Simulation summary

According to r2SCAN+rVV10, a Pnnm OsAs$_2$(010)/P2/c YTaO$_4$(001) stack has a work per unit area to separate the interface into two free surfaces of 0.656 J m-2, a minimum distance across the interface d$_{min}$ of 2.16 Å and an interfacial dipole shift of 0.486 eV.
According to r2SCAN+rVV10, a Pmn2$_1$ Cu$_2$ZnSiS$_4$(010)/I4/mmm Ca$_4$P$_2$O(110) stack has a work per unit area to separate the interface into two free surfaces of 0.758 J m-2, a minimum distance across the interface d$_{min}$ of 2.16 Å and an interfacial dipole shift of 1.53 eV.